[r2SCAN+rVV10] rhombohedral Ba₄Sn₉Bi₃ [R3m]: unit cell volume (hexagonal axes) = 1549 Å³, number of formula units Z = 3